DFT results

Calculations on Sc4ZnC2Sb [P-6m2] with r2SCAN meta-GGA yield a CIE L* of 75, an a* of -1, a CIE 1976 b* coordinate of 2 and a CIELAB chroma C* of 2.
With r2SCAN meta-GGA, we obtain for NbNi9Al2 [P4/mmm] a CIE L* of 83, an a* of 1, a CIE 1976 b* coordinate of 2 and a CIELAB chroma C* of 3.
Calculations on tetragonal AuSn3 [#121] with r2SCAN meta-GGA yield a CIE L* of 91, an a* of 0.00, a CIE 1976 b* coordinate of 0.00 and a CIELAB chroma C* of 0.00.
With r2SCAN meta-GGA, we obtain for monoclinic Zr6Ga3C2N [#12] a CIE L* of 77, an a* of -2, a CIE 1976 b* coordinate of 3 and a CIELAB chroma C* of 3.
Calculations on monoclinic Sc2NbC2 [#15] with r2SCAN meta-GGA yield a CIE L* of 67, an a* of 2, a CIE 1976 b* coordinate of 2 and a CIELAB chroma C* of 3.
Calculations on orthorhombic BaRhGa2 [#59] with r2SCAN meta-GGA yield a CIE L* of 76, an a* of 1, a CIE 1976 b* coordinate of -4 and a CIELAB chroma C* of 4.
With r2SCAN meta-GGA, we obtain for Fe3Co [Cmmm] a CIE L* of 79, an a* of 2, a CIE 1976 b* coordinate of 3 and a CIELAB chroma C* of 3.
Calculations on cubic PdPtAuZn [#216] with r2SCAN meta-GGA yield a CIE L* of 81, an a* of -1, a CIE 1976 b* coordinate of 3 and a CIELAB chroma C* of 3.
With r2SCAN meta-GGA, we obtain for tetragonal Ag4AuF [#123] a CIE L* of 87, an a* of 3, a CIE 1976 b* coordinate of 26 and a CIELAB chroma C* of 26.
With r2SCAN meta-GGA, we obtain for Ba2Pd4AuSb3 [P-4m2] a CIE L* of 72, an a* of 2, a CIE 1976 b* coordinate of 12 and a CIELAB chroma C* of 13.
With r2SCAN meta-GGA, we obtain for BaPt6Si4 [P1] a CIE L* of 75, an a* of 2, a CIE 1976 b* coordinate of 3 and a CIELAB chroma C* of 4.
Calculations on tetragonal Pt7InBi2P2 [#139] with r2SCAN meta-GGA yield a CIE L* of 84, an a* of -1, a CIE 1976 b* coordinate of 1 and a CIELAB chroma C* of 2.